{"compound": "AuInSnS3", "space_group": "Cmcm", "system": "holes", "method": "r²SCAN + spin-orbit coupling", "remark": "The undoped crystal's own electrons and holes change the coefficient by 10 μV/K or more up to 10¹⁸ per cm³ at 900 K, and the second set's often at heavier doping and lower temperature too. Those values hang on the gap, and on giving electrons and holes the same relaxation time. r2SCAN usually makes a gap too narrow. HSE06 gives these bands a gap of 1.26 eV", "600 K Seebeck coefficient when doped to 1e+18 carriers per cubic centimeter [μV K⁻¹]": 561, "600 K Seebeck coefficient when doped to 1e+19 carriers per cubic centimeter [μV K⁻¹]": 364, "600 K Seebeck coefficient when doped to 1e+20 carriers per cubic centimeter [μV K⁻¹]": 176, "600 K Seebeck coefficient when doped to 1e+21 carriers per cubic centimeter [μV K⁻¹]": 64}
{"compound": "Al10Si2O19", "space_group": "Pm", "system": "holes", "method": "r²SCAN + spin-orbit coupling", "remark": "The holes are so heavy that they may hop rather than move in bands, which the calculation assumes", "300 K Seebeck coefficient when doped to 1e+18 carriers per cubic centimeter [μV K⁻¹]": 778, "300 K Seebeck coefficient when doped to 1e+19 carriers per cubic centimeter [μV K⁻¹]": 579, "300 K Seebeck coefficient when doped to 1e+20 carriers per cubic centimeter [μV K⁻¹]": 380, "300 K Seebeck coefficient when doped to 1e+21 carriers per cubic centimeter [μV K⁻¹]": 172}
{"compound": "Sn2GeSi", "space_group": "I-42d", "system": "at 300 K", "method": "DFT-r2SCAN", "lattice thermal conductivity along the a axis [W/m-K]": 59, "b-axis lattice thermal conductivity [W/m-K]": 59, "lattice thermal conductivity along the c axis [W/m-K]": 57}
{"compound": "Cs3OI", "space_group": "Pm-3m", "method": "revTPSS", "harmonic average of the effective mass of holes over crystal directions [mₑ]": 0.967}
{"compound": "SiBiP", "space_group": "P3m1", "method": "r²SCAN+rVV10", "centroid of the occupied P 3p PDOS (EF = 0) [eV]": -3.82}
{"compound": "Ca-Ir-In compound CaIrIn", "space_group": "P-62m", "method": "DFT-r2SCAN", "E_f [eV/atom]": -0.51}
{"compound": "UPt3", "space_group": "P63/mmc", "system": "neutral Pt vacancy, Pt-rich", "method": "DFT-r2SCAN", "formation energy of the unrelaxed defect [eV]": 1.60, "total moment difference (final − initial) [μ_B]": -0.1}
{"compound": "α-BaCaAlF7", "method": "DFT-r2SCAN", "dE_g/dP [meV/GPa]": 87.2, "calculated hydrostatic deformation potential of the gap (dE_g/dlnV) [eV]": -5.98, "calculated hydrostatic deformation potential of the lowest direct gap (dE/d ln V) [eV]": -5.98, "bulk modulus of elasticity [GPa]": 68.5}